[r2SCAN, with faces that a learned potential relaxed and DFT didn't] SrHf(PO4)2 (C2/m), face: (3 1 2): energy of formation of a 5 nm nanocrystal based on surface slabs optimised with an ML potential instead of DFT = -2.970 eV/atom
[r2SCAN+rVV10, with faces that a learned potential relaxed and DFT didn't] Sr2Sb2O7 (Fd-3m): energy of formation of a 5 nm nanocrystal based on surface slabs optimised with an ML potential instead of DFT = -2.173 eV/atom
[r2SCAN, with faces that a learned potential relaxed and DFT didn't] Sc3InN2 (P63/mmc), face: (0 0 1): energy of formation of a 5 nm nanocrystal based on surface slabs optimised with an ML potential instead of DFT = -1.422 eV/atom